DFT-PBEsol gives triphosphorus pentanitride (P3N5) (space group P2_1/c, no. 14) a net magnetization of 0.00 Bohr magnetons per atom.
DFT-r2SCAN gives Co2Mn3S8 (space group C2/m) a net magnetization of 0.00 Bohr magnetons per atom.
r²SCAN+U gives Na2UO2(BO3) (space group Cmcm, no. 63) a net magnetization of 0.00 Bohr magnetons per atom.
DFT-PBEsol gives Co3Ni (space group P6_3/mmc, no. 194) a net magnetization of 1.37 Bohr magnetons per atom.
r²SCAN+rVV10 gives gold(I) iodide (AuI) (space group P4_2/ncm, no. 138) a net magnetization of 0.00 Bohr magnetons per atom.
r²SCAN+U predicts that GeMoO4 (space group I4_1md, no. 109) has a net magnetization of 0.33 Bohr magnetons per atom.
DFT (LDA) predicts that Ta2VO6 (space group P42/mnm) (remark: not the ground state) has a net magnetization of 0.33 Bohr magnetons per atom.
DFT-r2SCAN gives FePt4Ni3(100) (space group I4/mmm, no. 139) (5.7-Å-thick slab) a net magnetization of 1.01 Bohr magnetons per atom.
DFT-r2SCAN gives KNaTi2Te4 (space group P2/c, no. 13) (remark: the magnetic order is undecided) a net magnetization of 0.25 Bohr magnetons per atom.
DFT-r2SCAN gives CoIr3 (space group Pmm2, no. 25) a net magnetization of 0.75 Bohr magnetons per atom.
DFT-r2SCAN gives Co4Sn5 (space group P-4c2, no. 116) a net magnetization of 0.00 Bohr magnetons per atom.
r²SCAN+rVV10 predicts that C6H10GdN3O11P2 (space group C2/c) has a net magnetization of 0.21 Bohr magnetons per atom.